Q: What does r²SCAN give for YScAl6 (P-6m2, no. 187)?
A: The unscreened Drude plasma frequency ħω_p is 4.58 eV, the lowest principal unscreened plasma frequency is 4.14 eV, the lowest plasmon frequency is 14.97 eV, the opaque-surface solar absorptance α_sol is 39 %, the daylight transmittance of a 10 nm film is 15 % and the hyperbolic bandwidth is 0.00 eV.

Q: What does HSE06 + SOC give for hole-type charge carriers in 1T-titanium disulfide (P-3m1, no. 164)?
A: The S at carrier concentration 1e+18 cm⁻³ and T = 600 K is 484 μV/K, the S at carrier concentration 1e+19 cm⁻³ and T = 600 K is 362 μV/K, the S at carrier concentration 1e+20 cm⁻³ and T = 600 K is 195 μV/K and the S at carrier concentration 1e+21 cm⁻³ and T = 600 K is 79 μV/K.

Task: estimate the r²SCAN result for Y2IrSi (Amm2, no. 38).
Answer: σ_abs/V for a small spherical nanoparticle in water at λ = 400–700 nm 19 μm²/μm³ and σ_abs/V for a small spherical nanoparticle in water at λ = 700–1350 nm 4.7 μm²/μm³

Q: What does r²SCAN give for Mg3Pt12Ge (P4/mmm, no. 123)?
A: The σ_abs/V for a small spherical nanoparticle in water at λ = 400–700 nm is 12 μm²/μm³ and the σ_abs/V for a small spherical nanoparticle in water at λ = 700–1350 nm is 4.2 μm²/μm³.

Q: What does r²SCAN-L give for V2GeC (P63/mmc)?
A: The net magnetization is 0.00 Bohr magnetons per atom.

Task: estimate the r²SCAN+rVV10 result for Sc4SnTe4 (C2/m, no. 12).
Answer: bulk modulus B_0 48 GPa

Q: What does r²SCAN give for Mo3Cr5 (Cmmm)?
A: The electronic density of states at the Fermi level N(E_F) is 0.29 per eV per atom.

Task: estimate the HSE06 + SOC result for electrons in the conduction band of Ca5P8 (C2/m, no. 12).
Answer: maximum power factor divided by relaxation time at 300 K 14 ×10¹⁰ W/(m K² s), maximum power factor divided by relaxation time at 600 K 32 ×10¹⁰ W/(m K² s) and maximum power factor divided by relaxation time at 900 K 45 ×10¹⁰ W/(m K² s)

Q: What does r²SCAN give for GaSiAsSe (R3m, no. 160)?
A: The atomic volume is 24.8 Å^3/atom.

Q: What does SCAN+rVV10 give for TiMo3 (110) (Fm-3m, no. 225) (11.0 Å thick) (remark: doubtful: it includes the strain energy of another functional's geometry)?
A: The surface energy is 2.95 J m-2.

Task: estimate the r²SCAN result for Zr2FeIr (P4/mmm, no. 123).
Answer: product of resistivity and electron mean free path along the least favourable axis 16.2 ×10⁻¹⁶ Ω m² and spin polarisation of the current 69 %

Task: estimate the r²SCAN result for Ge3Si (P-4m2, no. 115).
Answer: root-mean-square displacement of germanium along the c axis at 298 K 0.081 Å, u_rms,⊥c(Ge, 298 K) 0.082 Å, root-mean-square displacement of silicon along the c axis at 298 K 0.081 Å and u_rms,⊥c(Si, 298 K) 0.082 Å

Task: estimate the r²SCAN result for Li2La3Pb4 (C2/m, no. 12).
Answer: E_form -0.70 eV/atom

Task: estimate the r²SCAN+rVV10 result for La2BiN (P4/nmm, no. 129).
Answer: total DOS at the Fermi energy calculated with SOC 0.10 per eV per atom

Q: What does r²SCAN give for the 155Gd Mössbauer spectrum of GdIn3 (Pm-3m)?
A: The isomer shift δ at the Gd site referred to a source embedded in SmPd3 is 0.61 mm/s and the Mössbauer quadrupole coupling of gadolinium is -0.07 mm/s.

Q: What does PBEsol give for KNaOsO4 (I-4)?
A: The lowest ω_opt(Γ) (< 0 if imaginary) is 98.76 cm-1, the ε_∞ (isotropic average) is 2.676 and the directionally averaged long-wavelength refractive index is 1.636.